DFT results

We ran DFT (r2SCAN) on Al4Ag4La3 (Immm) and found that its La-5d N(E_F) per eV per La atom is 1.31, its La-4f N(E_F) per eV per La atom is 0.099, its Ag-4d N(E_F) per eV per Ag atom is 0.078 and its Al-3p N(E_F) per eV per Al atom is 0.72.